Computed values

[LAK] tetragonal Pb2CaAsBr2Cl (space group P4/mmm): volume per atom = 32.9 A^3/atom
[r2SCAN+U] monoclinic KCr(C2O4)2·2H2O (space group C2/m): ⟨V_Bader⟩(K) = 21.2 Å3, ⟨V_Bader⟩(Cr) = 7.8 Å3, ⟨V_Bader⟩(H) = 1.5 Å3, ⟨V_Bader⟩(C) = 5.4 Å3, ⟨V_Bader⟩(O) = 16.7 Å3
[DFT (r2SCAN)] monoclinic SrCuAlS3 (space group P21/m): effective mass of electrons along the crystallographic b axis = 0.27 m_e, [101]-direction electron mass = 0.84 m_e, electron effective mass at 6° from [10−1] = 1.9 m_e
[mBJ] monoclinic CaBiSbO4 (space group C2/m): effective mass of electrons = 0.85 m_e
[r2SCAN shifted to the HSE06 gap] rhombohedral cesium hexafluoroiodate(V) (space group R-3): real part of the refractive index at 589 nm with the electric field perpendicular to c = 1.68, refractive index along the c axis at 589 nm = 1.69
[hybrid DFT (HSE06)] monoclinic Sr2ZrIrO6 (space group C2/m), at p = 2 GPa: maximum spin magnetic moment on a single atom = 0.579 μB
[r2SCAN+U] Co3MnO8 (space group P63mc) (remark: without LO-TO splitting): ω_max(Γ) = 738 1/cm
[DFT (r2SCAN)] cubic Gd3GaO (space group Pm-3m): average Gd Bader charge = 1.15 e, average Ga Bader charge = -1.94 e, average O Bader charge = -1.51 e
[DFT (r2SCAN)] monoclinic Ti3CO3 (space group P21/m): position of the reflectivity dip = 460 nm, reflectance at the dip = 19 %
[DFT (r2SCAN)] CrP (space group I41md) (remark: without LO-TO splitting): ω_max(Γ) = 454 1/cm
[hybrid DFT (HSE06)] monoclinic Cs2RbInO3 (space group C2/m): calculated band gap = 3.57 eV
[EAM (force field)] hexagonal Fe2Mo (space group P63/mmc), biaxially strained by +0.75% in the (11-20) plane: strain-induced change in total energy = 1.636 meV per atom, mean in-plane stress (negative in compression) = 2.649 GPa